r2SCAN run on AgBO2 in C2/m (remark: elastically unstable) finished: elastic constant (C11) = 93.2 GPa, elastic constant (C12) = 18.2 GPa, elastic constant (C13) = 83.2 GPa, elastic constant (C22) = 281 GPa, elastic constant (C23) = 21.9 GPa, elastic constant (C33) = 155 GPa